Computed values

With DFT-HSE06, we obtain for Ti3MoRu3Co (P4mm) (remark: doubtful) a volume of the conventional unit cell of 113.0 Å³ and a number of atoms in the cell of 8.
With r²SCAN+rVV10, we obtain for sodium beryllium borate fluoride (R-3c) a unit-cell volume (hexagonal axes, 54 atoms) of 507.6 Å³.
Calculations on Rh16TaW7O48 (Fmmm) with DFT-r2SCAN yield a unit cell volume (Z = 4) of 3110 Å³ and a volume per atom of 10.80 Å³.
Calculations on AgIn2SbTe2 (I-4m2) with r²SCAN+SOC yield a cell volume V of 414.5 Å³ and a number of atoms in the cell of 12.
With rigid-ion Morse (force field), we obtain for BaSr2Mg3O6 (C2) a volume of the conventional unit cell (Z = 2) of 388.0 Å³.
With r²SCAN+SOC, we obtain for LaMo2Ge2C (P4/mmm) a conventional cell volume of 102.0 Å³ and a number of formula units Z of 1.
With DFT-HSE06, we obtain for Al2B (P-3m1) a unit cell volume (6 atoms) of 76.31 Å³.
With DFT-PBEsol, we obtain for rock-salt calcium monoselenide a unit-cell volume of 202.9 Å³ and a number of atoms in the cell of 8.
With DFT-r2SCAN, we obtain for V2W15P3 (Amm2) a volume of the conventional unit cell (Z = 2) of 609.6 Å³ and a volume per atom of 15.24 Å³.
With DFT-r2SCAN, we obtain for cesium aluminum tungstate (R-3m) a unit cell volume (hexagonal axes) of 713.2 Å³, a number of formula units Z of 3 and a volume per atom of 19.81 Å³.
With DFT-r2SCAN, we obtain for rock-salt GeS (Fm-3m) a volume of the conventional unit cell (Z = 4) of 156.4 Å³.
Calculations on Ni4NbGe3 (Pm) with DFT (LDA) yield a unit cell volume (8 atoms) of 101.8 Å³.
Calculations on Na3TbCl6 (P-31c) with DFT-r2SCAN yield a volume of the conventional unit cell (Z = 2) of 509.8 Å³.
With DFT-PBE, we obtain for Sc3CoNi2Sb3 (I-4m2) a conventional cell volume of 342.9 Å³ and a number of atoms in the cell of 18.
With r²SCAN+D3(BJ)-ATM, we obtain for C4H5IN2O (P-1) a volume of the conventional unit cell of 311.4 Å³ and a number of atoms in the cell of 26.
Calculations on V2MoRu (P4/mmm) with DFT-r2SCAN yield a volume of the unit cell of 55.08 Å³, a number of atoms in the cell of 4 and a volume per atom of 13.77 Å³.
Calculations on Ga3PN2 (P-1) with DFT-r2SCAN yield a volume of the conventional unit cell (12 atoms) of 171.9 Å³.
Calculations on Al2NP (Amm2) with PET-OMat-S+D3(BJ) (machine-learned potential) (remark: doubtful: it relaxed to a cell whose proportions differ from the given one's by over 8%) yield a unit-cell volume (Z = 6) of 369.6 Å³.
Calculations on La2GaI2 (R-3m) with r²SCAN+D3 yield a unit cell volume (hexagonal axes) of 555.5 Å³ and a number of formula units Z of 3.
Calculations on W2IrRh (Pmm2) with DFT-HSE06 yield a cell volume of 58.34 Å³ and a number of formula units Z of 1.
With DFT-r2SCAN, we obtain for Ca3In2O6 (I4/mmm) a unit cell volume of 318.5 Å³ and a number of formula units Z of 2.
Calculations on Mn2OSe (I-42d) with DFT-PBEsol (remark: not the ground state) yield a unit cell volume of 282.3 Å³, a number of formula units Z of 4 and a volume per atom of 17.64 Å³.
With r²SCAN+rVV10, we obtain for Sr2NCl3 (C2/m) a conventional cell volume (24 atoms) of 570.7 Å³.
With DFT-r2SCAN, we obtain for CsRbSc4Hf6N12 (Pmma) a unit cell volume of 628.8 Å³ and a number of atoms in the cell of 48.
With r²SCAN+D3(BJ), we obtain for TaNbS2Te2 (P3m1) a volume of the unit cell of 139.8 Å³, a number of atoms in the cell of 6 and a volume per atom of 23.29 Å³.
With rVV10, we obtain for GeCl3F3Si (C2/m) a volume of the unit cell (Z = 4) of 730.0 Å³.
Calculations on Ca2Ir5B2As (P4/mbm) with DFT-r2SCAN yield a cell volume (20 atoms) of 282.0 Å³ and a volume per atom of 14.10 Å³.
With r²SCAN+SOC, we obtain for HfZrAuZn (P4mm) a unit cell volume of 75.48 Å³ and a number of formula units Z of 1.
Calculations on MgIn2AlSn2 (Ibam) with PET-OMat-S (machine-learned potential) yield a unit cell volume (Z = 4) of 633.2 Å³ and a volume per atom of 26.38 Å³.
Calculations on Zr3Zn (Pmmm) with PET-OMat-S (machine-learned potential) yield a volume of the unit cell (4 atoms) of 83.38 Å³ and a volume per atom of 20.84 Å³.
With DFT-r2SCAN, we obtain for LaAlGa2 (P-3m1) a volume of the unit cell (Z = 2) of 186.2 Å³.
Calculations on Y4P2S3 (P-6m2) with DFT-r2SCAN yield a volume of the unit cell of 223.7 Å³ and a number of atoms in the cell of 9.